Calculated properties

## BiVSe2 [C2]
DFT-r2SCAN results
NN V–Se separation: 2.44 Å
NN Bi–Se separation: 2.88 Å

## Sr2GaSbO6 [I4/m], neutral vacant Sr site, Sr-rich
DFT-r2SCAN results
unrelaxed defect formation energy: 10.90 eV
net magnetic moment change Δμ: 0.0 μB

## CaAg4F7 [P-1]
DFT-r2SCAN results
mean Ag Bader volume: 18.5 Å^3
mean Ca Bader volume: 11.0 Å^3
mean F Bader volume: 14.3 Å^3

## SrPtIn2 [Cmcm]
PBEsol + SOC results
Drude plasma frequency: 4.0 eV
Fermi-surface rms of the electron group velocity: 0.58 ×10⁶ m/s
DOS at EF summed over both spin channels: 0.43 per eV per atom
EPC constant λ: 0.31
transport e-ph coupling strength (λtr): 0.32
λtr-weighted median phonon energy: 11 meV